DFT results

| crystal | space group | system | functional | result |
|---|---|---|---|---|
| Ni5Al6O14 | Pmma | - | DFT-r2SCAN | theoretical density 4.82 g/cm3; energy above the lowest-energy combination of other phases 21 meV per atom; crystal binding energy relative to isolated atoms 5.82 eV/atom |
| Fr2AgF4 | Cmce | - | DFT-r2SCAN | V_zz(Fr) -1.43 ×10²¹ V/m²; Fr quadrupolar asymmetry parameter η_Q 0.01; V_zz(Ag) -10.5 ×10²¹ V/m²; Ag quadrupolar asymmetry parameter η_Q 0.06 |
| Gd3MnAlS7(10-10) surface | P6_3 | top layer half a plane of Mn, then 2 S, from the bulk band edges | DFT-r2SCAN | E_vac − E_CBM 3.29 eV |
| CaCuF6 | C2/m | - | r²SCAN shifted to the HSE06 gap | RI (long-wavelength limit) 2.02; electronic dielectric constant 4.06; n(589 nm) 2.32; birefringence in the long-wavelength limit 0.289; birefringence (λ = 589 nm) 0.426; photon energy hν at the 1 per micron onset of direct absorption 2.00 eV |
| YFe2Ge2 | I4/mmm | - | DFT-r2SCAN | abs. cross section per particle volume (small sphere in water, 400–700 nm) 18 μm²/μm³; abs. cross section per particle volume (small sphere in water, 700–1350 nm) 5.6 μm²/μm³ |
| Ca4Au3Sn | R-3m | - | DFT-r2SCAN | ħω_p (intraband, unscreened) 4.54 eV; lowest bulk plasmon energy 11.39 eV; −ε′/ε″ (633 nm) 1.4; percentage of solar radiation absorbed by an opaque slab 33 %; visible light transmission (VLT) through a 10 nm film 49 %; bandwidth of hyperbolic dispersion 0.00 eV |
| LaScW2C3 | Cm | - | DFT-r2SCAN | plasma energy 2.64 eV; rms electron group velocity at E_F 4.52 ×10⁵ m/s; ρλ 33.4 ×10⁻¹⁶ Ω m²; smallest principal plasma frequency 1.90 eV; maximum plasma energy ħω_p 3.01 eV; product of resistivity and electron mean free path along the most favourable axis 26.4 ×10⁻¹⁶ Ω m² |
| Sc6NiRu | I4/mmm | - | DFT-r2SCAN | real part of the dielectric function at 633 nm 0.43; imaginary part of the dielectric function at 633 nm 13 |